{"compound": "HfRhAl5", "space_group": "P4/mmm, tetragonal", "method": "DFT-r2SCAN", "DOS at the Fermi level [per eV per atom]": 0.29}
{"compound": "Pb6Sb2AsI3", "space_group": "C2/m, monoclinic", "method": "r2SCAN+rVV10", "DOS at the Fermi level [per eV per atom]": 0.007}
{"compound": "TiRhPdAl", "space_group": "I-4m2, tetragonal", "method": "DFT-r2SCAN", "DOS at the Fermi level [per eV per atom]": 0.30}
{"compound": "Pb2MnReO6", "space_group": "C2/m, monoclinic", "method": "r2SCAN+U", "DOS at the Fermi level [per eV per atom]": 0.25}
{"compound": "Mo2Ni5Pt2", "space_group": "C2/m, monoclinic", "method": "DFT-r2SCAN", "DOS at the Fermi level [per eV per atom]": 1.01}
{"compound": "ScHfTi", "space_group": "P-6m2", "method": "DFT-r2SCAN", "DOS at the Fermi level [per eV per atom]": 0.83}
{"compound": "Pr2Al3Ge4", "space_group": "Cmce, orthorhombic", "method": "DFT-r2SCAN", "DOS at the Fermi level [per eV per atom]": 0.24}
{"compound": "La3MgIn12", "space_group": "P4/mmm, tetragonal", "method": "DFT-r2SCAN", "DOS at the Fermi level [per eV per atom]": 0.43}
{"compound": "BaIrPdGe2", "space_group": "I-4m2, tetragonal", "method": "DFT-r2SCAN", "DOS at the Fermi level [per eV per atom]": 0.48}
{"compound": "VAu3", "space_group": "P4/mmm", "method": "DFT-r2SCAN", "DOS at the Fermi level [per eV per atom]": 0.37}
{"compound": "MgPd5Al", "space_group": "P4/mmm, tetragonal", "method": "DFT-r2SCAN", "DOS at the Fermi level [per eV per atom]": 0.43}
{"compound": "LaZn", "space_group": "Pmma", "method": "DFT-r2SCAN", "DOS at the Fermi level [per eV per atom]": 0.99}
{"compound": "HfZrRh4Zn2", "space_group": "P4/mmm, tetragonal", "method": "DFT-r2SCAN", "DOS at the Fermi level [per eV per atom]": 0.17}
{"compound": "TiRu5Ga4", "space_group": "P4/mmm", "method": "DFT-r2SCAN", "DOS at the Fermi level [per eV per atom]": 0.72}
{"compound": "HfFe5P3", "space_group": "P21/m, monoclinic", "method": "DFT-r2SCAN", "DOS at the Fermi level [per eV per atom]": 0.40}
{"compound": "Sc5Rh2", "space_group": "Ibam, orthorhombic", "method": "DFT-r2SCAN", "DOS at the Fermi level [per eV per atom]": 1.07}
{"compound": "CuAuSn2Se4", "space_group": "Fmm2, orthorhombic", "method": "r2SCAN+rVV10", "DOS at the Fermi level [per eV per atom]": 0.47}
{"compound": "Y3Sn2Si2", "space_group": "C2/m, monoclinic", "method": "DFT-r2SCAN", "DOS at the Fermi level [per eV per atom]": 0.44}
{"compound": "Zr6InBi2", "space_group": "P-62m", "method": "DFT-r2SCAN", "DOS at the Fermi level [per eV per atom]": 0.34}
{"compound": "BaCeBeSe4", "space_group": "P21/m", "method": "r2SCAN+rVV10", "DOS at the Fermi level [per eV per atom]": 0.39}
{"compound": "TaNbTe4", "space_group": "P-6m2", "method": "r2SCAN+rVV10", "DOS at the Fermi level [per eV per atom]": 0.35}
{"compound": "ZnSbF6", "space_group": "R-3, rhombohedral", "method": "DFT-r2SCAN", "DOS at the Fermi level [per eV per atom]": 0.30}
{"compound": "Cs3In2Cl7", "space_group": "I4/mmm, tetragonal", "method": "r2SCAN+rVV10", "DOS at the Fermi level [per eV per atom]": 0.16}
{"compound": "Pd4CuAs2", "space_group": "P4/mmm, tetragonal", "method": "DFT-r2SCAN", "DOS at the Fermi level [per eV per atom]": 0.77}